Calculated properties

Calculations on ZnMnSnO4 (space group P4_122) with DFT (r2SCAN) yield a r²SCAN fraction of the positive part of CTE(300 K) compensated by modes with γi < 0 of 5 %, an orientationally averaged coefficient of linear thermal expansion αL at 300 K from fully quasiharmonic r²SCAN calculations of 7.3 ×10⁻⁶ K⁻¹ and an adiabatic-to-isothermal elastic relaxation strength at 300 K with the r2SCAN meta-GGA of 7.48 parts per thousand.